Calculated properties

Q: What does PBEsol+DMFT give for VTiS2Te2 [P-6m2, no. 187]?
A: The electronic specific heat coefficient Cel/T is 24.546 mJ/(mol K²).

Q: What does PBEsol+DMFT give for Al2FeMn2B2 [Cmmm, no. 65]?
A: The electronic specific heat coefficient Cel/T is 15.400 mJ/(mol K²).

Task: estimate the PBEsol+DMFT result for Rh3Si [P4/mmm].
Answer: electronic specific heat coefficient Cel/T 22.172 mJ/(mol K²)

Task: estimate the PBEsol+DMFT result for ZrTiTe4 [P2/m] (-2.4% biaxial strain in the (100) plane).
Answer: electronic specific heat coefficient Cel/T 5.760 mJ/(mol K²)

Task: estimate the PBEsol+DMFT result for Cr2YSi2 [I4/mmm, no. 139] ((001) biaxial strain, ε = -1%).
Answer: electronic specific heat coefficient Cel/T 42.475 mJ/(mol K²)

Q: What does PBEsol+DMFT give for V3Se2 [I4/mmm]?
A: The electronic specific heat coefficient Cel/T is 9.095 mJ/(mol K²).

Q: What does PBEsol+DMFT give for Cu3AgRh2 [P4/mmm, no. 123]?
A: The electronic specific heat coefficient Cel/T is 29.868 mJ/(mol K²).

Q: What does PBEsol+DMFT give for Al2Ti6O [P-3m1, no. 164]?
A: The electronic specific heat coefficient Cel/T is 24.525 mJ/(mol K²).

Task: estimate the PBEsol+DMFT result for Cr2W (001) [I4/mmm, no. 139] (thickness t = 13.2 Å).
Answer: electronic specific heat coefficient Cel/T 22.878 mJ/(mol K²)

Q: What does PBEsol+DMFT give for CrIr2Ni [I-4m2]?
A: The electronic specific heat coefficient Cel/T is 24.908 mJ/(mol K²).

Q: What does PBEsol+DMFT give for TiTa2Si3C6 [P3m1, no. 156]?
A: The electronic specific heat coefficient Cel/T is 15.36 mJ/(mol K²).

Q: What does PBEsol+DMFT give for Heusler GaCo2Ta (110) (thickness t = 4.2 Å)?
A: The electronic specific heat coefficient Cel/T is 11.372 mJ/(mol K²).

Task: estimate the PBEsol+DMFT result for VRe3S4Te4 [R3m, no. 160].
Answer: electronic specific heat coefficient Cel/T 16.10 mJ/(mol K²)

Q: What does PBEsol+DMFT give for nickel disulfide (100) (NiS2) [Pnnm, no. 58] (thickness t = 9.0 Å)?
A: The electronic specific heat coefficient Cel/T is 11.448 mJ/(mol K²).

Task: estimate the PBEsol+DMFT result for Ru2Cu [I4/mmm].
Answer: electronic specific heat coefficient Cel/T 6.024 mJ/(mol K²)

Task: estimate the PBEsol+DMFT result for a thin (010)-oriented layer of FeReP (thickness ~8 Å, Co replacing the outermost Fe atoms).
Answer: electronic specific heat coefficient Cel/T 9.603 mJ/(mol K²)

Q: What does PBEsol+DMFT give for Mn4Fe [I4/m]?
A: The electronic specific heat coefficient Cel/T is 89.90 mJ/(mol K²).

Q: What does PBEsol+DMFT give for Al3Ni2CoZr2Hf [Amm2, no. 38] ((001) biaxial strain, ε = -2%)?
A: The electronic specific heat coefficient Cel/T is 16.803 mJ/(mol K²).

Q: What does PBEsol+DMFT give for a thin (100)-oriented layer of InPd2Ti2 (approximately 11 Å thick, indexed in the unit cell of the ordered structure)?
A: The electronic specific heat coefficient Cel/T is 20.940 mJ/(mol K²).

Q: What does PBEsol+DMFT give for Sn3FeCa [I4mm, no. 107]?
A: The electronic specific heat coefficient Cel/T is 19.875 mJ/(mol K²).

Q: What does PBEsol+DMFT give for AlNiPt2Co2 (010) [C2/m, no. 12] (thickness t = 3.7 Å)?
A: The electronic specific heat coefficient Cel/T is 189.84 mJ/(mol K²).

Task: estimate the PBEsol+DMFT result for ZrV2GaN [Cmcm].
Answer: electronic specific heat coefficient Cel/T 11.515 mJ/(mol K²)

Q: What does PBEsol+DMFT give for AgRhCa2N [P4/mmm, no. 123]?
A: The electronic specific heat coefficient Cel/T is 4.970 mJ/(mol K²).

Q: What does PBEsol+DMFT give for A15 Nb3Al [Pm-3n]?
A: The electronic specific heat coefficient Cel/T is 19.204 mJ/(mol K²).
In the lab, it shows a Sommerfeld coefficient of 31.808 mJ/(mol K²) (solid-state reacted high-purity powder, not annealed).

Task: estimate the PBEsol+DMFT result for WNb4Ge3 (100) [I4/mcm, no. 140] (thickness t = 10.0 Å).
Answer: electronic specific heat coefficient Cel/T 14.656 mJ/(mol K²)

Task: estimate the PBEsol+DMFT result for AgCo2 (10-11) [P-3m1, no. 164] (thickness t = 4.5 Å).
Answer: electronic specific heat coefficient Cel/T 95.40 mJ/(mol K²)

Task: estimate the PBEsol+DMFT result for NiWTa [Ima2, no. 46].
Answer: electronic specific heat coefficient Cel/T 5.310 mJ/(mol K²)

Task: estimate the PBEsol+DMFT result for HfMoZr4N6 [Pm] (+2.4% uniaxial strain along [001], other dimensions held).
Answer: electronic specific heat coefficient Cel/T 9.60 mJ/(mol K²)

Task: estimate the PBEsol+DMFT result for TiSrSb [I4/mmm, no. 139].
Answer: electronic specific heat coefficient Cel/T 13.656 mJ/(mol K²)

Task: estimate the PBEsol+DMFT result for TaTiCo [Ima2].
Answer: electronic specific heat coefficient Cel/T 8.715 mJ/(mol K²)

Task: estimate the PBEsol+DMFT result for Ni2GeS4 [Fd-3m, no. 227].
Answer: electronic specific heat coefficient Cel/T 22.806 mJ/(mol K²)

Task: estimate the PBEsol+DMFT result for YFe2O [Imma, no. 74] (uniaxial strain ∥ [010]: -1.5%, transverse dimensions constant) (remark: doubtful: the result may have an error that comes from the set-up or the analysis).
Answer: electronic specific heat coefficient Cel/T 24.044 mJ/(mol K²)